## C4H5BrN2O (P-1, triclinic)
PET-OMat-S+D3(BJ) (machine-learned potential) results
unit-cell volume: 282.4 Å³
number of formula units Z: 2

## K3Ag3Bi2 (P-6m2, hexagonal)
PBEsol results
unit cell volume (8 atoms): 242.9 Å³
volume per atom: 30.37 Å³